Task: estimate the DFT (PBEsol) result for cubic Hg₃PO₄Br in P2₁3.
Answer: cell volume 593.6 Å³ and number of atoms in the cell 36

Task: estimate the optB86b-vdW result for Li6CaTe4 in P42/nmc.
Answer: volume of the conventional unit cell 593.1 Å³, number of atoms in the cell 22 and volume per atom 26.96 Å³

Task: estimate the r2SCAN meta-GGA result for tetragonal Zn₄PS₂Cl in I4/mmm.
Answer: unit cell volume (Z = 2) 271.8 Å³

Task: estimate the r2SCAN meta-GGA result for triclinic Cu₂ZnSiSeS₃ in P1.
Answer: unit-cell volume 149.4 Å³ and number of atoms in the cell 8

Task: estimate the PET-OMAD-S (machine-learned potential) result for cubic PbSi₃Ge₄ in P4̄3m.
Answer: volume of the conventional unit cell 187.3 Å³, number of formula units Z 1 and volume per atom 23.42 Å³

Task: estimate the HSEsol result for tetragonal CaAg₄SnTe₄ in P4mm.
Answer: cell volume 256.2 Å³, number of formula units Z 1 and volume per atom 25.62 Å³

Task: estimate the r2SCAN meta-GGA result for cubic TiNb₂ in Fd3̄m.
Answer: unit cell volume 447.5 Å³ and number of atoms in the cell 24

Q: What does DFT (PBEsol) give for wurtzite zinc oxide in P6₃mc?
A: The conventional cell volume (Z = 2) is 47.16 Å³.